| compound | space group | system | theory | result |
|---|---|---|---|---|
| tetragonal Bi₂NbSi₂Zr | No. 99 | under uniaxial strain of -1.2% in the [001] direction | PBEsol+DMFT | Sommerfeld parameter γ 4.410 mJ/(mol K²) |
| trigonal Co₁₀MoNb | No. 149 | at 1.5 GPa | PBEsol+DMFT | Sommerfeld parameter γ 87.53 mJ/(mol K²) |
| rhombohedral Co₁₅Mn₂Y₂ | No. 166 | - | r²SCAN | energy above the convex hull 2 meV atom⁻¹; crystal binding energy relative to isolated atoms 4.61 eV/atom; electronic DOS g(E_F) 0.58 per eV per atom; bare Sommerfeld coefficient 26.0 mJ/(mol K²); density 7.95 g/cc |
| tetragonal Ir₂LaRh₄ | No. 139 | - | r²SCAN | energy above the convex hull 70 meV atom⁻¹; crystal binding energy relative to isolated atoms 5.98 eV/atom; electronic DOS g(E_F) 1.26 per eV per atom; bare Sommerfeld coefficient 20.72 mJ/(mol K²); density 13.56 g/cc; formation energy with SOC -0.289 eV/atom |
| orthorhombic Ca₃H₂Pb | No. 63 | - | r²SCAN | S_vib(50 K) 25.2 J/(mol K); S_vib(100 K) 65.4 J/(mol K); S_vib(200 K) 123.6 J/(mol K); S_vib(298 K) 163.2 J/(mol K); S_vib(600 K) 246.6 J/(mol K); S_vib(1000 K) 316.2 J/(mol K) |
| Ti5Co2 | C2/c | - | r²SCAN | energy above the convex hull 108 meV atom⁻¹; crystal binding energy relative to isolated atoms 4.82 eV/atom; electronic DOS g(E_F) 0.48 per eV per atom; bare Sommerfeld coefficient 7.98 mJ/(mol K²); density 5.56 g/cc |
| CrHfO5 | C2221 | - | PET-MAD, harmonic, on a structure that the potential relaxed and DFT didn't | ω_upper/ω_lower of the lowest phonon gap (MLIP, 1 if none) 1.18; E_ZP (ML potential) 75.6 meV atom⁻¹; harmonic lattice entropy at 298 K from ML force field phonons 133.7 J/(mol K) |
| M'-LuTaO4 | P2/c | - | r²SCAN | S_vib(50 K) 9.6 J/(mol K); S_vib(100 K) 33.6 J/(mol K); S_vib(200 K) 82.2 J/(mol K); S_vib(298 K) 123.0 J/(mol K); S_vib(600 K) 211.8 J/(mol K); S_vib(1000 K) 284.4 J/(mol K) |